Computed values

With RPBE, we obtain for the Li₇MgBi(0001) surface (P3m1) (remark: on the second side of (0001), next to Li and Mg) a barrier to splitting adsorbed N2 in RPBE of 0.47 eV and an energy of N2's fragments side by side in RPBE of -1.43 eV.